DFT results

[DFT (r2SCAN)] intermetallic Sc2W [P-3, No. 147]: volume of the unit cell = 1473 Å³, number of atoms in the cell = 69
[DFT-PBEsol] CrSO4 [C2/c]: cell volume (24 atoms) = 334.0 Å³
[r2SCAN+rVV10] C14H16N2S4 [C2/c, No. 15]: conventional cell volume (144 atoms) = 1466 Å³
[DFT-PBEsol] intermetallic La2HfRh4Pb3 [P-4m2, No. 115]: cell volume V (10 atoms) = 221.4 Å³
[DFT (r2SCAN)] ordered Ge0.75Si0.25 [P-4m2, No. 115]: volume of the unit cell = 88.16 Å³, number of atoms in the cell = 4
[hybrid DFT (HSE06)] PbSe2Te2Zn3 [Cmm2, No. 35]: unit cell volume = 458.4 Å³, number of formula units Z = 2
[AM05] sodium magnesium telluride (Na2Mg3Te4) [P-43m, No. 215]: conventional cell volume = 306.3 Å³, number of formula units Z = 1
[MACE-MPA-0 (machine-learned potential)] intermetallic AgIn2LaBi2 [P-3m1, No. 164]: unit cell volume = 172.0 Å³, number of formula units Z = 1